PBEsol+DMFT at 600 K, paramagnetic gives La2V2O3S2 [I4/mmm] (double counting: following, kelvin: 600) an E_g (DMFT, paramagnetic) of 1.0 eV, a largest long-lived local moment along one axis in paramagnetic DMFT of 2.8 μB and a largest DMFT instantaneous local moment m_inst along the spin quantisation axis of 2.93 μB.
PBEsol+DMFT at 600 K, paramagnetic gives CrB2O4 [P21/c] (double counting: following, kelvin: 600) an E_g (DMFT, paramagnetic) of 3.4 eV, a largest long-lived local moment along one axis in paramagnetic DMFT of 3.9 μB and a largest DMFT instantaneous local moment m_inst along the spin quantisation axis of 3.98 μB.
PBEsol+DMFT at 600 K, paramagnetic gives Co1 Cu1 K1 S2 [I-4m2, tetragonal] (kelvin: 600) an E_g (DMFT, paramagnetic) of 2.1 eV, a largest long-lived local moment along one axis in paramagnetic DMFT of 2.8 μB and a largest DMFT instantaneous local moment m_inst along the spin quantisation axis of 2.83 μB.
PBEsol+DMFT at 600 K, paramagnetic gives BaCo2V2O8 [R-3] (double counting: following, kelvin: 600) an E_g (DMFT, paramagnetic) of 2.2 eV, a largest long-lived local moment along one axis in paramagnetic DMFT of 2.8 μB and a largest DMFT instantaneous local moment m_inst along the spin quantisation axis of 2.86 μB.
PBEsol+DMFT at 600 K, paramagnetic gives Br2 Cr1 [C2/m, monoclinic] (double counting: following, kelvin: 600) an E_g (DMFT, paramagnetic) of 1.4 eV, a largest long-lived local moment along one axis in paramagnetic DMFT of 4.0 μB and a largest DMFT instantaneous local moment m_inst along the spin quantisation axis of 4.05 μB.
Measurements on Fe1 S1 (phase not stated) find a band gap of 0.1 eV. PBEsol+DMFT at 600 K, paramagnetic predicts that Fe1 S1 [I-4m2, tetragonal] (double counting: following, kelvin: 600) has an E_g (DMFT, paramagnetic) of 1.4 eV, a largest long-lived local moment along one axis in paramagnetic DMFT of 3.7 μB and a largest DMFT instantaneous local moment m_inst along the spin quantisation axis of 3.75 μB.
PBEsol+DMFT at 600 K, paramagnetic gives cubic Co3O4 (double counting: following, kelvin: 600) an E_g (DMFT, paramagnetic) of 0.0 eV, a largest long-lived local moment along one axis in paramagnetic DMFT of 4.8 μB and a largest DMFT instantaneous local moment m_inst along the spin quantisation axis of 4.82 μB.
PBEsol+DMFT at 600 K, paramagnetic gives CrSb3O6 [R3m] (double counting: following, kelvin: 600) an E_g (DMFT, paramagnetic) of 2.4 eV, a largest long-lived local moment along one axis in paramagnetic DMFT of 2.9 μB and a largest DMFT instantaneous local moment m_inst along the spin quantisation axis of 3.05 μB.
PBEsol+DMFT at 600 K, paramagnetic gives thiospinel CoRh2S4 [Fd-3m] (kelvin: 600) an E_g (DMFT, paramagnetic) of 0.7 eV, a largest long-lived local moment along one axis in paramagnetic DMFT of 2.7 μB and a largest DMFT instantaneous local moment m_inst along the spin quantisation axis of 2.79 μB.